{"formula": "Zr2N2Te", "sg": "P6_3/mmc", "case": "(11-20)-oriented surface, 7.3 Å film", "xc": "HSE06", "remark": "doubtful: it includes the strain energy of another functional's geometry", "surface energy per unit area [J m-2]": 1.0}
{"formula": "K3AuSn4", "sg": "Pmmn", "case": "(1 1 0)-oriented surface", "xc": "r2SCAN+rVV10", "surface energy per unit area [J m-2]": 0.3}
{"formula": "CaPt2AlSi", "sg": "P4/nmm", "case": "(1 0 3)-oriented surface", "xc": "r2SCAN", "surface energy per unit area [J m-2]": 1.1}
{"formula": "Sr2Pd3Bi5", "sg": "Cmc2_1", "case": "(0 2 1)-oriented surface", "xc": "r2SCAN+rVV10", "surface energy per unit area [J m-2]": 0.7}
{"formula": "Y4ZrRh2N", "sg": "C2/c", "case": "(110) surface", "xc": "PBEsol", "surface energy per unit area [J m-2]": 1.4}
{"formula": "Mg3ZnAl3", "sg": "P6_3/m", "case": "(10-11)-oriented surface, 7.7 Å film", "xc": "vdW-DF2", "remark": "doubtful: it includes the strain energy of another functional's geometry", "surface energy per unit area [J m-2]": 0.5}
{"formula": "BeGa2SnP4", "sg": "I-42m", "case": "(102) surface", "xc": "r2SCAN", "surface energy per unit area [J m-2]": 1.0}
{"formula": "Y4HfN5", "sg": "I4/m", "case": "(0 0 1)-oriented surface", "xc": "r2SCAN", "surface energy per unit area [J m-2]": 1.2}
{"formula": "SrAuP", "sg": "P-6m2", "case": "(11-20)-oriented surface, 4.3 Å film", "xc": "vdW-DF2", "remark": "doubtful: it includes the strain energy of another functional's geometry", "surface energy per unit area [J m-2]": 0.8}
{"formula": "Mg3Zn16AlO(OH)20F19", "sg": "P1", "case": "(1 0 -1)-oriented surface", "xc": "r2SCAN", "surface energy per unit area [J m-2]": 0.7}
{"formula": "C12H10Dy2O16", "sg": "P-1", "case": "(1 -1 0)-oriented surface, outermost layer HO, subsurface H and H", "xc": "r2SCAN+rVV10", "surface energy per unit area [J m-2]": 0.4}
{"formula": "cubic Ba2YTaO6", "case": "(2 1 0)-oriented surface", "xc": "r2SCAN", "surface energy per unit area [J m-2]": 1.3}